Computed values

When rhombohedral NaTbS2 (space group No. 166) is calculated with r²SCAN, the cell volume (hexagonal axes) is 274.1 Å³, the number of formula units Z is 3 and the volume per atom is 22.84 Å³.
When La2Pt3Si5 (space group Ibam) is calculated with r²SCAN, the cell volume (Z = 4) is 723.2 Å³ and the volume per atom is 18.08 Å³.
We ran r²SCAN on orthorhombic Sr4In3Ge (space group No. 25) and found that its cell volume is 274.2 Å³ and its number of atoms in the cell is 8.
We ran PET-MAD-S 1.6 (machine-learned potential) on monoclinic Pd6AgAu3In2 (space group No. 8) and found that its cell volume (Z = 2) is 397.4 Å³.